First-principles data

r2SCAN+rVV10 gives NaLi2AsBr6 (space group R3) an E_hull of 43 meV per atom, an atomisation energy per atom of 2.84 eV atom⁻¹ and a mass density of 3.85 g/cm3.